monoclinic MnAuTe<sub>2</sub> (space group P2<sub>1</sub>/m) | HSE | calculated band gap 0.0 eV